First-principles data

With r²SCAN+U, we obtain for Fe2TiO5 (Cmcm) a VB1–VB2 splitting in the spin channel of the VBM of 0.00 eV.
With r²SCAN, we obtain for triclinic LiCmW₂O₈ (P-1, #2) a VB1–VB2 splitting in the spin channel of the VBM of 0.25 eV.
Calculations on orthorhombic Sr₂YCu₂NiO₇ (Ima2, #46) with r²SCAN+U yield a VB1–VB2 splitting in the spin channel of the VBM of 0.00 eV.
With r²SCAN+rVV10, we obtain for monoclinic Li₂LaCeSe₄ (P2/m, #10) a VB1–VB2 splitting in the spin channel of the VBM of 1.31 eV and an absolute energy difference between the majority- and minority-spin VBMs of 1.33 eV.